First-principles data

Within r2SCANh, trigonal AlNb2 (space group P-3m1, no. 164) is found to have a net spin moment of 0.0 μ_B/atom. triclinic AuBiBr6 (space group P-1, no. 2) was studied in r2SCAN+rVV10, where its net spin moment equals 0.0 μ_B/atom. Within r²SCAN, Cd3BeTe4 (space group P-43m) is found to have a net spin moment of 0.0 μ_B/atom. Within GGA-PBEsol, monoclinic TaLa2SbO8 (space group C2, no. 5) is found to have a net spin moment of 0.0 μ_B/atom. cubic HgPdCs2 (space group Fm-3m, no. 225) was studied in r²SCAN, where its net spin moment equals 0.0 μ_B/atom. Within HSE, tetragonal HfTlCsO3 (space group P4/nmm, no. 129) is found to have a net spin moment of 0.0 μ_B/atom. tetragonal PtIr5Sc2 (space group P4/mmm, no. 123) was studied in r²SCAN, where its net spin moment equals 0.0 μ_B/atom. Within GGA-PBE, rhombohedral Ir5Dy2B2 (space group R-3m, no. 166) (remark: 4f moments left out) is found to have a net spin moment of 0.0 μ_B/atom. Within GGA-PBE, tetragonal SrMoO4 (strontium molybdate) (space group I41/amd, no. 141) is found to have a net spin moment of 0.0 μ_B/atom. monoclinic Al3CrO7H2 (space group Cc, no. 9) was studied in r2SCAN+U (remark: the magnetic order is undecided), where its net spin moment equals 0.2 μ_B/atom. Sr2PdH4 (space group R3m) was studied in r2SCAN+rVV10, where its net spin moment equals 0.0 μ_B/atom. Within r2SCAN+rVV10, orthorhombic SnCl2 (stannous chloride) (space group Pmn21, no. 31) is found to have a net spin moment of 0.0 μ_B/atom. NiAs-type magnesium telluride was studied in GGA-PBE, where its net spin moment equals 0.0 μ_B/atom. Within PBE+U, wurtzite MnO (space group P63mc) is found to have a net spin moment of 0.0 μ_B/atom. Within r2SCAN+rVV10, cubic K2PbCl6 (potassium hexachloroplumbate) (space group Fm-3m, no. 225) is found to have a net spin moment of 0.0 μ_B/atom. Within r²SCAN, RhPb2 (space group I4/mmm) is found to have a net spin moment of 0.1 μ_B/atom.